r2SCAN+rVV10 run on FrAmCl6 (R-3m, #166) finished: mean net atomic charge of Fr from Bader analysis = 0.91 e, mean net atomic charge of Am from Bader analysis = 2.14 e, mean net atomic charge of Cl from Bader analysis = -0.51 e